r2SCAN+U+rVV10 shifted to the HSE06 gap run on Tl3WI2Br6 (P-1) finished: theoretical onset energy in excess of the band gap E_g = 0.08 eV, absorption threshold for vertical transitions at α = 10 μm⁻¹ = 1.62 eV, 589 nm absorption coefficient due to k-conserving transitions = 12 per μm, limiting efficiency of a 0.5-micrometre-thick solar cell based on the direct absorption spectrum = 8.8 %